First-principles data

At the r2SCAN+rVV10 with HSE06 band edges level, P-3m1 CaMg2As2(0001) on C2/c MgGeO3(110) shows a VBM of the film relative to the substrate of 4.16 eV and a CBM of the film relative to the substrate of 1.42 eV.
At the r2SCAN meta-GGA level, CaNi4SbP2 in P4/mmm, No. 123 (remark: metallic, and in good metals electrons carry most of the heat) shows a Pugh's ratio B/G of 2.66, a speed of sound (longitudinal) of 5.34 km s⁻¹, a speed of sound (transverse waves) of 2.68 km s⁻¹, a Debye-averaged speed of sound of 3.00 km s⁻¹, a Debye temperature θD of 364 K and a minimum lattice thermal conductivity κ_min of 0.99 W/(m·K).
At the r2SCAN meta-GGA level, the (100) surface of KLiZnTe2 in C2/m (6.0 Å film) shows a surface energy σ of 0.29 J/m2.
At the r2SCAN+rVV10 level, La4GaSbO in Cmcm, No. 63 shows a maximum ρλ over the transport axes of 45.5 ×10⁻¹⁶ Ω m² and a spin polarization of the current of 13 %.
According to r2SCAN meta-GGA, BaP10 in Cmc2_1, No. 36 has a maximum phonon frequency of 484 cm⁻¹, a phonon band center of 269 cm⁻¹, a TD derived from the average phonon frequency of 517 K, a largest phonon DOS gap of 72 cm⁻¹, a zero-point energy (ZPE) of 50.1 meV atom⁻¹ and a constant-volume specific heat capacity at 298 K of 0.519 J/(g K).
At the HSE06 hybrid DFT level, LiAlGeTe4 in I-4, No. 82 shows a calculated energy band gap of 1.44 eV.
According to vdW-DF3-opt2, the (101) surface of Sc5PtNi4 in P4/mmm (9.3 Å film) (remark: doubtful: it includes the strain energy of another functional's geometry) has a surface energy σ of 2.00 J/m2.
At the HSE06 hybrid DFT level, BaSr2Al2P4 in C2/m shows a calculated minimum direct band gap of 1.19 eV and a calculated energy gap including spin-orbit interaction of 0.99 eV.
According to r2SCAN+rVV10, perovskite HoScO3 has a density of 7.13 g/cm³ and an E_compound − E_competing phases of 8 meV atom⁻¹.
At the r2SCAN meta-GGA level, PrPt2B2C in I4/mmm, No. 139 shows a ηQ(B) of 0.00, a magnitude of e²qQ/h at the B site of 1.82 MHz and a ηQ(C) of 0.00.
At the r2SCAN+U+rVV10 level, RbCo2CrCl8 in R-3, No. 148 shows a valence-band hole effective mass within the ab plane of 5.1 m_0 and a hole effective mass along [001] of 33 m_0.
According to PET-OMat-S (machine-learned potential), Cu2TiSeTe2 in Cmc21 has a formation energy from the elements of -0.40 eV per atom.
At the r2SCAN meta-GGA level, BaLaFeTaO6 in I-4 shows a density of 7.655 g/cm³, a mean NN distance of 2.129 Å, a cell parameter a of 5.655 Å, a cell length c of 8.262 Å and an average of the 6 shortest interatomic distances from the Ta site of 1.996 Å.
At the r2SCAN+rVV10 and r2SCAN level, SrCa2P2 in P-3m1 shows a vibrational frequency with the highest IR intensity of 267 cm⁻¹, an integrated molar absorption coefficient of the strongest IR band of 1433 km/mol, a sum of IR intensities of 2408 km/mol and a frequency of the highest polar LO mode of 341 cm⁻¹.
According to r2SCAN meta-GGA, InAl4N2As3 in R3m, No. 160 (with the lattice vectors of InAl4N2P3) has a softest optical mode frequency at q = 0 (negative if unstable) of 40.11 cm⁻¹.
At the HSE06 hybrid DFT level, Hf2ZrTiN4 in P2/m, No. 10 shows a calculated energy band gap of 0.00 eV.
At the BEEF-vdW level, BaCdAg2Zn in F222, No. 22 shows an average volume per atom of 27.0 A^3/atom.
According to HSE06 hybrid DFT, N-site O in Mg3MoN4 in Pmn2_1, No. 31 (4b (0.23, 0.68, 0.6)) has a (0/+1) level relative to the valence band maximum of 3.19 eV and a (0/+1) level's depth below the conduction band minimum of 1.07 eV.
At the r2SCAN+U level, LiNbO3-type MnSnO3 shows a mn* parallel to the (001) plane of 0.28 m_0 and a me*[001] of 0.29 m_0.
At the r2SCAN+rVV10 level, I4/mcm Ta2B(101) on P21/c SrNb2O6(010) (remark: this method failed a lab check: work of separation) shows a separation work of 2.20 J/m2.
At the r2SCAN meta-GGA level, a Zr3Si2/Si(111) stack, with Ir segregation shows an interfacial energy γ of 0.34 J/m2.
At the r2SCAN meta-GGA level, HfTiMnRh in P4mm, No. 99 shows a magnitude of e²qQ/h at the Ti site of 0.676 MHz, a highest ν_NQR(Ti) of 0.145 MHz, an electric field gradient (EFG) Vzz at manganese nuclei of 2.26 ×10²¹ V/m², a ηQ(Mn) of 0.00, a magnitude of e²qQ/h at the Mn site of 18.0 MHz and a highest ν_NQR(Mn) of 5.41 MHz.
At the r2SCAN meta-GGA level, Ta3Al2C in P4_132, No. 213 shows an average on-site force constant of Ta of 258 N/m, an average on-site force constant of Al of 151 N/m and an average on-site force constant of C of 269 N/m.
According to HSE06 hybrid DFT, the (001) SrAl2O4 surface in C2, No. 5 (top layer O, then Sr, from the bulk band edges) has an E_vac − E_CBM of 0.87 eV.